WC run on RbO3Br (space group R3m), +1% biaxial strain in the (0001) plane finished: theoretical electronic band gap = 3.65 eV